anatase-type tin(IV) oxide | PBEsol | unit cell volume (12 atoms): 165.4 Å³
Li4ZnAs2 in R-3m | PET-MAD-S 1.6 (machine-learned potential) | unit cell volume (hexagonal axes, Z = 3): 411.6 Å³
gamma-iron disilicide | PBEsol | unit cell volume: 154.0 Å³ | number of formula units Z: 4
LiCd8Be6AlTe16 in P-4 | r2SCAN+rVV10 | unit cell volume: 919.0 Å³ | number of formula units Z: 1
Zr2Te3 in R3m | r2SCAN+D4 | unit cell volume (hexagonal axes, 15 atoms): 429.1 Å³
VTi3Si8 (vanadium titanium silicide) in Pmm2 | MACE-MPA-0 (machine-learned potential) | unit cell volume: 167.0 Å³ | number of atoms in the cell: 12
SmPtP (samarium platinum phosphide) in P-6m2 | r2SCAN | unit cell volume (3 atoms): 59.43 Å³
CaMgSF2 in P4mm | r2SCAN | unit cell volume: 80.36 Å³ | number of formula units Z: 1
SrMgCu2Ge2 (strontium magnesium copper germanide) in P-3m1 | r2SCAN | unit cell volume: 113.9 Å³ | number of atoms in the cell: 6
trisodium yttrium hexafluoride (Na3YF6) in P2_1/c | PBE | unit cell volume (Z = 2): 299.8 Å³ | volume per atom: 14.99 Å³
cesium hexafluoroiodate(V) (CsIF6) in Fm-3m | PBE | unit cell volume (32 atoms): 1035 Å³
cubic gallium monophosphide | r2SCAN | unit cell volume: 162.1 Å³ | number of atoms in the cell: 8
SmBiO2Br2 in P4mm | PBEsol | unit cell volume (Z = 1): 121.5 Å³ | volume per atom: 20.25 Å³
KLiTe (potassium lithium telluride) in Pnma | LDA | unit cell volume: 321.1 Å³ | number of atoms in the cell: 12
Mn3Fe3PtNi intermetallic in P4mm | PBEsol | unit cell volume: 88.75 Å³ | number of formula units Z: 1
HfZr2N3 in Immm | r2SCAN | unit cell volume: 142.5 Å³ | number of atoms in the cell: 12
EuPt2Al2 intermetallic in I4/mmm | r2SCAN | unit cell volume: 192.4 Å³ | number of formula units Z: 2 | volume per atom: 19.24 Å³
La3MoO6 (lanthanum molybdenum oxide) in P2_1/c | r2SCAN | unit cell volume: 303.8 Å³ | number of formula units Z: 2 | volume per atom: 15.19 Å³
TaMo5W3 intermetallic in Imm2 | SOGGA | unit cell volume: 280.6 Å³ | number of formula units Z: 2
gallium(III) antimonide-I | AFQMC | unit cell volume: 224.6 Å³ | number of atoms in the cell: 8 | volume per atom: 28.08 Å³
SrMgMn2O4 in I-42m | r2SCAN | unit cell volume (Z = 2): 209.1 Å³
AgSnN (silver tin nitride) in P6_3mc | LDA | unit cell volume: 93.11 Å³ | number of atoms in the cell: 6
Ru3GaC (ruthenium gallium carbide) in Pm-3m | BLYP | unit cell volume: 68.84 Å³ | number of formula units Z: 1
Y10Ge3Si3 in P-62m | PBE | unit cell volume: 398.9 Å³ | number of formula units Z: 1 | volume per atom: 24.93 Å³